{"compound": "Hf3V2Ga6", "space_group": "No. 59", "method": "DFT-r2SCAN", "mean formation energy of a set of vacancies [eV]": 1.48}
{"compound": "Hf3MnRu4", "space_group": "No. 123", "method": "DFT-r2SCAN", "mean formation energy of a set of vacancies [eV]": 2.44}
{"compound": "MnRu5Al4", "space_group": "P4/mmm", "method": "DFT-r2SCAN", "mean formation energy of a set of vacancies [eV]": 2.22}
{"compound": "B2 RhGa", "method": "DFT-r2SCAN", "mean formation energy of a set of vacancies [eV]": 0.11}
{"compound": "Ho5Sc3Ir2Al2", "space_group": "No. 216", "method": "DFT-r2SCAN", "mean formation energy of a set of vacancies [eV]": 1.94}
{"compound": "D022 NbPd3", "space_group": "I4/mmm", "method": "DFT (LDA)", "mean formation energy of a set of vacancies [eV]": 1.88}